Simulation summary

formula & symmetry & theory & frequency of the lowest Γ-point optical mode (negative values denote imaginary frequencies) [1/cm] \\
\hline
CuNiTi4 & P4/mmm, tetragonal & HSE06 & 107.5 \\
MgZr3Cu2NiAl2 & Amm2 & PET-OMat-S (machine-learned potential) & 113.5 \\